Calculated properties

Crystal  Symmetry  Theory  Remark  Result
tetragonal MoP (molybdenum phosphide)  I4_1md  r²SCAN  -  volume of the conventional unit cell (Z = 4) 115.6 Å³
NaFe2Sb2  I4/mmm  SevenNet-l3i5 (machine-learned potential)  -  volume of the unit cell (Z = 2) 214.7 Å³
CaMgScWO6  Cm  HSE  -  unit cell volume 230.7 Å³; number of formula units Z 2
monoclinic La2Zn2SbAsO2  P2/m  HSE  -  volume of the conventional unit cell (16 atoms) 332.8 Å³
orthorhombic Na2Si2O5 (sodium disilicate)  Ccc2  MACE-MPA-0 (machine-learned potential)  -  unit cell volume (Z = 4) 512.2 Å³
monoclinic KRbTlI3  C2/c  PET-MAD-S 1.6 (machine-learned potential)  -  conventional cell volume (Z = 4) 1109 Å³
tetragonal NaLaTi2O6 (sodium lanthanum titanate)  I-42m  PET-MAD-S 1.6 (machine-learned potential)  -  cell volume 229.6 Å³; number of formula units Z 2
Ga2SiS  P-4m2  r²SCAN+rVV10  -  unit cell volume 85.72 Å³; number of atoms in the cell 4
tetragonal CrNi2Zn  P4/mmm  r²SCAN  -  cell volume (Z = 1) 46.44 Å³
tetragonal Nb2Se8I  I422  GGA-PBEsol  -  unit cell volume (44 atoms) 1135 Å³; volume per atom 25.79 Å³
triclinic CuP4S3I  P-1  r²SCAN+rVV10  -  volume of the conventional unit cell (36 atoms) 895.7 Å³
tetragonal W6Nb5MoPt4  I-42m  PET-OMAD-S (machine-learned potential)  doubtful: it relaxed to a cell whose proportions differ from the given one's by over 8%  unit cell volume 511.8 Å³; number of atoms in the cell 32; volume per atom 15.99 Å³
monoclinic ZrGe2SiO8  Pm  CHGNet 0.3.0 (machine-learned potential)  -  unit-cell volume 121.5 Å³; number of atoms in the cell 12
tetragonal Mn4Rh3Pt  I4/mmm  r²SCAN  -  unit cell volume 223.0 Å³; number of formula units Z 2; volume per atom 13.94 Å³
orthorhombic K2Mg3SiP4  C222  r²SCAN  -  volume of the unit cell (Z = 2) 485.4 Å³; volume per atom 24.27 Å³
rhombohedral Ga2B2N3P  R3m  GGA-PBEsol  -  unit cell volume (hexagonal axes, Z = 3) 243.2 Å³